Boltzmann equation in r²SCAN predicts that the barium tungsten oxide Ba2WO5 (Pnma) has a coherence fraction κ_C/(κ_P + κ_C) at 300 K from r2SCAN BTE calculations of 30.63 %, a lattice thermal conductivity anisotropy κ_max/κ_min at 300 K (r2SCAN) of 2.2, a lowest directional κ_L at 300 K (r2SCAN) of 1.05 W/(m K), a mean phonon Γ/ω (r2SCAN, 300 K) of 4.2 % and an orientation-averaged phonon thermal conductivity at 300 K from r²SCAN Boltzmann transport calculations of 1.49 W/(m K).

Boltzmann equation in r²SCAN gives ordered Mg0.25Zn0.75Se (P-43m) a coherence fraction κ_C/(κ_P + κ_C) at 300 K from r2SCAN BTE calculations of 1.57 %, a κ_L anisotropy (max/min) at 300 K from the r²SCAN phonon BTE of 1.00, a minimum principal component of κ_ph(300 K) from the BTE at the r²SCAN level of 13.22 W/(m K), a mean relative phonon linewidth at 300 K (BTE, r2SCAN) of 0.78 % and an average lattice thermal conductivity at 300 K (r2SCAN) of 13.2 W/(m K).

Boltzmann equation in r²SCAN+rVV10 predicts that the aluminum bismuth phosphide Al2BiP (I-42d) has a coherence fraction κ_C/(κ_P + κ_C) at 300 K from r2SCAN BTE calculations of 0.43 %, a κ_L anisotropy (max/min) at 300 K from the r²SCAN phonon BTE of 1.18, a minimum principal component of κ_ph(300 K) from the BTE at the r²SCAN level of 20.39 W/(m K), a mean relative phonon linewidth at 300 K (BTE, r2SCAN) of 0.55 % and an orientation-averaged phonon thermal conductivity at 300 K from r²SCAN Boltzmann transport calculations of 22.88 W/(m K).

Boltzmann equation in r²SCAN+rVV10 predicts that GeSbTe3 (P-31m) has a coherence fraction κ_C/(κ_P + κ_C) at 300 K from r2SCAN BTE calculations of 6.62 %, a κ_L anisotropy (max/min) at 300 K from the r²SCAN phonon BTE of 2.53, a minimum principal component of κ_ph(300 K) from the BTE at the r²SCAN level of 0.86 W/(m K), a mean relative phonon linewidth at 300 K (BTE, r2SCAN) of 2.29 % and an orientation-averaged phonon thermal conductivity at 300 K from r²SCAN Boltzmann transport calculations of 1.73 W/(m K).